Simulation summary

NiAl7 (space group I4/mmm) by MACE-MPA-0 (machine-learned potential) => unit-cell volume 244.9 Å³, number of atoms in the cell 16
MgAl2O4 (space group Imma) by r²SCAN => unit cell volume (Z = 4) 259.6 Å³
Ta4SnC2Se (space group P-6m2) by PET-MAD-S 1.6 (machine-learned potential) => volume of the conventional unit cell (8 atoms) 121.2 Å³
CsKAgAuCl6 (space group F-43m) by PBE => cell volume V 1103 Å³, number of formula units Z 4, volume per atom 27.58 Å³
NaLi3Ca3B21AsF (space group P4/mmm) by r2SCAN+rVV10 => cell volume V (60 atoms) 643.8 Å³, volume per atom 10.73 Å³
BaFeO3 (space group Pm-3m) by PBE => unit cell volume 61.63 Å³, number of formula units Z 1
zirconium ditelluride (space group R-3m) by optB86b-vdW => unit-cell volume (hexagonal axes, 9 atoms) 279.2 Å³
NaLi2Bi (space group Immm) by HSE06 => volume of the conventional unit cell (Z = 2) 167.4 Å³